Simulation summary

According to r²SCAN with HSE06 band edges, Ge_Al in AlN (at the chemical potential limit most favorable to the defect) has a charge-state +1 formation energy (E_F at the VB maximum) of -1.93 eV, a charge-state -1 formation energy (E_F at the VB maximum) of 7.65 eV, a charge-state -2 formation energy (E_F at the VB maximum) of 13.56 eV and a charge-state -3 formation energy (E_F at the VB maximum) of 19.64 eV.